First-principles data

Task: estimate the r²SCAN+rVV10 result for (C12H10O4N2)Cl2 [C2].
Answer: E_hull 206 meV/atom, cohesive energy Ec 5.04 eV per atom and density 1.66 g/cm³

Q: What does DFT (r2SCAN) give for the (201) facet of Ga₂Zr₃ [#127] (terminated by Ga over Zr)?
A: The average surface stress (fxx + fyy)/2 (positive in tension) is 1.4 N/m.

Q: What does DFT (r2SCAN) give for Ba2Zn2O2TeSe [P3m1]?
A: The Pugh's ductility index (B/G) is 2.10, the compressional wave velocity is 3.91 km/s, the transverse wave speed cT is 2.11 km/s, the vm is 2.36 km/s, the Debye temperature is 242 K and the minimum lattice contribution to the thermal conductivity is 0.54 W m-1 K-1.

Task: estimate the DFT (r2SCAN) result for La2Pd3Si [Pmm2].
Answer: ε2 at 3 eV excluding the intraband (Drude) term 12 and ε2 at 5 eV excluding the intraband (Drude) term 7.1

Q: What does hybrid DFT (HSE06) give for V_O in Sr₃P₆O₆N₈ [#147]?
A: The (+2/+1) thermodynamic transition level above the valence band edge is 0.68 eV, the (+2/+1) thermodynamic transition level below the conduction band edge is 5.33 eV, the (+1/0) thermodynamic transition level above the valence band edge is 1.11 eV and the (+1/0) thermodynamic transition level below the conduction band edge is 4.90 eV.

Task: estimate the r²SCAN shifted to the HSE06 gap+SOC result for PbCPH₆Br₃ [#6].
Answer: refractive index in the long-wavelength limit 2.18, optical dielectric constant 4.76, real part of the complex refractive index at 589 nm 2.44, Δn(λ → ∞) 0.091, birefringence at 589 nm 0.139 and direct absorption onset at α = 1 μm⁻¹ 1.36 eV

Task: estimate the DFT (r2SCAN) result for SnZnLi₂O₄ [#119].
Answer: calculated bandgap 2.03 eV

Task: estimate the r²SCAN+rVV10 result for PuAgNaCl₅ [#15].
Answer: magnetisation μ0M 0.26 T

Q: What does DFT (r2SCAN) give for Pt₄BaB₄ [#87]?
A: The ε2 at 0.5 eV excluding the intraband (Drude) term is 39, the ε2 at 0.75 eV excluding the intraband (Drude) term is 40, the ε2 at 1 eV excluding the intraband (Drude) term is 38, the ε2 at 1.25 eV excluding the intraband (Drude) term is 31, the ε2 at 1.5 eV excluding the intraband (Drude) term is 24 and the ε2 at 2 eV excluding the intraband (Drude) term is 17.

Task: estimate the DFT (LDA) result for Al₃GaN₃As [#156].
Answer: volume 12.9 Å³ per atom

Task: estimate the TASK result for Al5P2Sb3 [Imm2].
Answer: calculated bandgap 1.19 eV

Task: estimate the DFT-PBEsol result for Zr₃Hf₃Ge₂N [#162] (superlattice with a 2 + 2 repeat).
Answer: electronic density of states near the Fermi level (within about 0.4 eV) 0.787 states/eV per atom

Q: What does r²SCAN with HSE06 band edges give for Pr on Ba's site in Ba2(BO3)Br [P-3m1] (site 2d at 1/3 2/3 0.07) (remark: further charges may be stable)?
A: The emission FWHM at room temperature for hole capture in charge state 0 is 0.67 eV.

Task: estimate the DFT (r2SCAN) result for CdAg₂GeS₄ [#111].
Answer: modulus of rigidity 16 GPa and tensile modulus 45 GPa

Task: estimate the DFT (r2SCAN) result for ZnBaOS [#63] (calculated at 600 K).
Answer: 50% thermal conductivity accumulation frequency at 100 nm grain size 57 cm⁻¹ and 90% thermal conductivity accumulation frequency at 100 nm grain size 222 cm⁻¹

Task: estimate the DFT (r2SCAN) result for V₂NbAs₃ [#26].
Answer: Nb 4d PDOS per atom integrated over occupied states 4.4, occupied Nb 4d band centre relative to EF -2.71 eV, V 3d PDOS per atom integrated over occupied states 3.9, occupied V 3d band centre relative to EF -1.81 eV, As 4s PDOS per atom integrated over occupied states 1.6 and occupied As 4s band centre relative to EF -11.53 eV

Task: estimate the r²SCAN+rVV10 with HSE06 band edges result for a trigonal La₂O₂S(01-11)/orthorhombic YCuS₂(100) heterostructure.
Answer: ΔEv (La₂O₂S relative to YCuS₂) -1.25 eV and ΔEc (La₂O₂S relative to YCuS₂) 0.18 eV

Task: estimate the r²SCAN+rVV10 result for amorphous Al75Hf25 oxynitride with 12% N (remark: a learned potential made the glass).
Answer: optical dielectric constant 3.51 and εs 11.4

Task: estimate the DFT (r2SCAN) result for Ni8Ga [I4/mmm].
Answer: C11 368 GPa, C12 93.2 GPa, C13 172 GPa, C33 289 GPa, C44 134 GPa and C66 54.1 GPa

Q: What does r²SCAN0 give for SrNbNO2 [I4cm] (+1% uniaxial strain along [110])?
A: The volume is 13.3 Å³ per atom.

Task: estimate the hybrid DFT (HSE06) result for ZnAl2Te4 [I-4].
Answer: calculated bandgap 2.45 eV

Q: What does r²SCAN+rVV10 with HSE06 band edges give for F_Te in ordered MgTe₀.₅Se₀.₅ [#122]?
A: The no-phonon line energy for hole trapping by the defect in charge state 0 is 2.46 eV, the Franck–Condon shift for hole capture at charge 0 is 1.13 eV, the avg. phonon energy (h⁺ capture at q = 0) is 23 meV, the Huang–Rhys factor (lower bound) for hole capture in the 0 charge state is 49.6, the classical activation energy for non-radiative capture of a hole by the defect with charge 0 is 0.39 eV and the free-to-bound emission peak (radiative hole capture, initial q = 0) is 1.33 eV.

Task: estimate the r²SCAN+rVV10 result for PuKCsCl₆ [#163].
Answer: nearest-neighbour Pu–Cl distance 2.60 Å, nearest-neighbour K–Cl distance 3.12 Å and nearest-neighbour Cs–Cl distance 3.41 Å

Task: estimate the DFT (r2SCAN) result for the dilute limit of S doping in β-brass (ZnCu) [#221] (remark: it replaces Zn).
Answer: ΔH_sol at saturation 2.87 eV and volume change 3.7 Å³ per solute atom

Q: What does DFT (r2SCAN) give for the (11-20) facet of Ga₂CuAgO₄ [#187]?
A: The specific surface energy is 1.14 J m⁻².

Task: estimate the CHGNet 0.3.0 (machine-learned potential) result for PdPtNi₂V₂ [#25] (biaxially strained by -1.5% in the (100) plane) (remark: without LO-TO splitting).
Answer: highest-frequency Γ mode without LO–TO splitting 218 cm⁻¹

Q: What does DFT (r2SCAN) give for AlMo₄ [#87]?
A: The ΔEf is -0.12 eV per atom.

Q: What does OFR2 give for PbGe₉ [#8]?
A: The calculated bandgap is 0.00 eV.

Q: What does DFT (LDA) give for wurtzite AlP (biaxially strained by -2.25% in the (0001) plane)?
A: The static dielectric constant κ is 10.5.
Measurements on unstrained AlP (zincblende, F-43m) find a static permittivity of 9.8 (298 K).

Task: estimate the r²SCAN+rVV10 result for HfNbSn [I4/mmm].
Answer: volume 20.7 Å³ per atom

Q: What does r²SCAN+rVV10 give for trigonal SiO₂(10-10) on a fcc Rh(111) substrate (remark: this method missed its lab check)?
A: The out-of-plane static dielectric constant of the film is 4.60.

Task: estimate the DFT (r2SCAN) result for CuFeTi₄ [#123].
Answer: ε2 at 3 eV excluding the intraband (Drude) term 17 and ε2 at 5 eV excluding the intraband (Drude) term 9.2